Computed values

tetragonal AlCoNi6 in P4/mmm by DFT (r2SCAN) → energy of formation -0.20 eV/atom
monoclinic C14H8N2S2 in P2_1/c by r2SCAN+rVV10 → bulk over shear modulus 2.12, longitudinal sound speed 3.69 km/s, transverse sound speed 1.99 km/s, mean sound speed 2.22 km/s, Debye temperature 300 K, minimum lattice thermal conductivity 0.88 W/(m K)
cubic HfMn4W in F-43m, +4.5% uniaxial strain along [111] by DFT-PBEsol → calculated band gap 0.00 eV
SrAl4O7 in Pmn21 by DFT (r2SCAN) → electron Frohlich coupling 3.84, electron polaron binding 165 meV, electron polaron mass 1.0 m_e, hole Frohlich coupling 14.2, mean longitudinal polar phonon 41 meV
monoclinic FeKSe2 in C2/c, -1.5% biaxial strain in the (001) plane by DFT (r2SCAN) → volume 27.3 Å³/atom
orthorhombic Ca3PbPd3Tl2 in Amm2 by DFT (r2SCAN) → resistivity times mean free path along worst axis 23.8 ×10⁻¹⁶ Ω m²
tetragonal N2NiRa2 in I4/mmm by DFT (r2SCAN) → electron mass (in the ab plane) 0.51 m_e, electron mass (along c) 0.69 m_e
Mn14FeCo in P4/mmm by DFT (r2SCAN) → site moments (Fe) 2.61 μB, site moments (Co) 1.50 μB